Simulation summary

NiIn2 [Fm-3m]
functional: HSE
cell volume V: 234.7 Å³
number of formula units Z: 4

CuBr [P63mc]
functional: SevenNet-0 (machine-learned potential)
cell volume V: 92.53 Å³
number of formula units Z: 2

tetragonal AgI [P4/nmm]
functional: r2SCAN+rVV10
unit cell volume (Z = 2): 124.3 Å³
volume per atom: 31.08 Å³

orthorhombic DyCo2AsP [Cmcm]
functional: GGA-PBE
unit-cell volume (20 atoms): 317.0 Å³

BeCd5S4Te2 [P3m1]
functional: BEEF-vdW
unit cell volume (12 atoms): 331.7 Å³

monoclinic SnGeSiO6 [P2]
functional: GGA-PBE
volume of the conventional unit cell: 158.9 Å³
number of atoms in the cell: 9

tetragonal PdNi2Al [P4/mmm]
functional: HSE
unit cell volume: 50.88 Å³
number of formula units Z: 1
volume per atom: 12.72 Å³

Cd2TiO4 [Pbam]
functional: HSE
volume of the conventional unit cell (14 atoms): 166.5 Å³

tetragonal K2Ni6O7 [P4_2/mnm]
functional: PBE+U
unit cell volume (Z = 2): 365.4 Å³

In3Al4P7 [R3m]
functional: HSE
unit cell volume (hexagonal axes): 950.3 Å³
number of formula units Z: 3
volume per atom: 22.63 Å³

half-Heusler HfPdSn
functional: rev-vdW-DF2
conventional cell volume (12 atoms): 252.4 Å³

triclinic NiSi15(CN2)8N16 [P1]
functional: r²SCAN
unit cell volume: 729.1 Å³
number of atoms in the cell: 56

TiRhAgAl [I-4m2]
functional: r2SCAN+rVV10
volume of the unit cell: 120.8 Å³
number of formula units Z: 2

Sn2GeC5 [Pmm2]
functional: PET-OMAD-S (machine-learned potential)
volume of the conventional unit cell (Z = 1): 116.9 Å³
volume per atom: 14.62 Å³

rhombohedral InAlS3 [R3c]
functional: GGA-PBEsol
volume of the unit cell (hexagonal axes): 577.4 Å³
number of atoms in the cell: 30

rhombohedral Y2MgTe4 [R-3m]
functional: r2SCAN+rVV10
volume of the unit cell (hexagonal axes, Z = 3): 674.1 Å³